Calculated properties

BaAl4S7 (Pmn21, no. 31), barium interstitial
functional: r2SCAN with HSE06 band edges
remark: further charges may be stable
PL FWHM (300 K, hole capture, initial charge +1): 0.32 eV

Fe2CoNiN (P4/mmm, no. 123)
functional: r2SCAN meta-GGA
CIE L*: 74
colour parameter a*: 2
b* value: 4
CIELAB chroma: 5

LaBiCu2O2Se2 (P4mm, no. 99), vacancy on the lanthanum sublattice
functional: HSE06 hybrid DFT
(0/−) CTL above the VBM: 0.01 eV
(0/−) CTL below the CBM: 1.00 eV
(−/2−) CTL above the VBM: 0.04 eV
(−/2−) CTL below the CBM: 0.97 eV
(2−/3−) CTL above the VBM: 0.09 eV
(2−/3−) CTL below the CBM: 0.92 eV

CdZn4Te4S (Imm2, no. 44), hydrogen interstitial
functional: HSE06 hybrid DFT
(+/−) CTL above the VBM: 1.22 eV
(+/−) CTL below the CBM: 0.79 eV